First-principles data

Sr2Co2O5 (Ima2); rev-vdW-DF2; unit cell volume (Z = 4): 466.2 Å³; volume per atom: 12.95 Å³
C9H7As3 (P-1, #2); rVV10; cell volume V (38 atoms): 516.7 Å³
rock-salt CsCl (Fm-3m); revTPSS; cell volume (8 atoms): 352.6 Å³
TiFe4Zn (F-43m, #216); PBEsol (remark: doubtful); cell volume V: 285.7 Å³; number of atoms in the cell: 24; volume per atom: 11.90 Å³
Ag2ZnSnS2Te2 (Fmm2, #42); PET-OMAD-S (machine-learned potential); conventional cell volume: 846.1 Å³; number of formula units Z: 4; volume per atom: 26.44 Å³
In2Si (C2/m, #12); SOGGA11; volume of the unit cell (Z = 4): 291.9 Å³; volume per atom: 24.33 Å³
SnGe (F-43m); r2SCAN; volume of the conventional unit cell (8 atoms): 229.5 Å³; volume per atom: 28.68 Å³
rock-salt tin selenide (Fm-3m, #225); PBEsol; cell volume V (8 atoms): 209.9 Å³
zinc gallium selenide (P-42m, #111); r2SCAN; cell volume V (Z = 1): 168.2 Å³; volume per atom: 24.03 Å³
Ba2SbI (P63/mmc, #194); r²SCAN+rVV10; unit cell volume: 365.0 Å³; number of formula units Z: 2
La2CoGeN (P21/m, #11); r2SCAN; unit cell volume (10 atoms): 209.7 Å³; volume per atom: 20.97 Å³
Cs2TlBr3 (Immm); LDA; cell volume V (Z = 2): 477.1 Å³
PdAgZnIn (F-43m, #216); r²SCAN+SOC; unit-cell volume: 265.2 Å³; number of formula units Z: 4; volume per atom: 16.57 Å³
LiAu2Al (Fm-3m, #225); r2SCAN; conventional cell volume: 242.7 Å³; number of formula units Z: 4
Bi4Sb2Se3 (P-3m1, #164); rev-vdW-DF2; unit cell volume (Z = 1): 272.1 Å³; volume per atom: 30.24 Å³
KB3O5 (Cm); r²SCAN+rVV10; volume of the conventional unit cell: 495.7 Å³; number of formula units Z: 4; volume per atom: 13.77 Å³
TaNi3GeSi3 (Pm, #6); r2SCAN; conventional cell volume (8 atoms): 106.8 Å³; volume per atom: 13.34 Å³
ScMoO4F (C2/m, #12); PBEsol; cell volume (Z = 4): 477.2 Å³; volume per atom: 17.04 Å³
Ca3Rh2Ge2 (Pbcm); r2SCAN; unit-cell volume (28 atoms): 600.9 Å³
WRh3As5 (C2/m, #12); r²SCAN+rVV10; cell volume V: 598.7 Å³; number of formula units Z: 4
2H β-gallium selenide; PBE+D3(BJ); unit-cell volume: 196.3 Å³; number of atoms in the cell: 8
LuYCo2C2 (P-4m2, #115); r2SCAN; unit cell volume: 88.56 Å³; number of formula units Z: 1; volume per atom: 14.76 Å³
Ag5Fe3Al2S10 (Pm, #6); r2SCAN; conventional cell volume: 420.0 Å³; number of formula units Z: 1
Ag6MoCl12 (R-3, #148); r2SCAN; volume of the conventional unit cell (hexagonal axes, Z = 3): 1364 Å³
Na2Bi2S3Te (Cm, #8); LDA; cell volume V: 396.4 Å³; number of atoms in the cell: 16
Ta5Cr4 (I4/mmm, #139); r2SCAN; unit cell volume: 271.8 Å³; number of formula units Z: 2
La2BiS5 (P21, #4); r²SCAN+rVV10; unit cell volume: 760.6 Å³; number of atoms in the cell: 32; volume per atom: 23.77 Å³
MgAs2O6 (C2/m, #12); SevenNet-l3i5 (machine-learned potential); unit cell volume (18 atoms): 237.1 Å³; volume per atom: 13.17 Å³
PdHf4As2Te4 (P2/m, #10); r2SCAN; conventional cell volume: 262.7 Å³; number of atoms in the cell: 11
Nb2CoCuSn2 (P3m1); PET-OMat-S (machine-learned potential); conventional cell volume (Z = 1): 103.4 Å³
CdZnS2 (Pmn21); MACE-MPA-0 (machine-learned potential); volume of the unit cell: 184.2 Å³; number of formula units Z: 2; volume per atom: 23.02 Å³
CoNi2OsRh2IrPt3 (P4mm, #99); r2SCAN; cell volume: 135.1 Å³; number of formula units Z: 1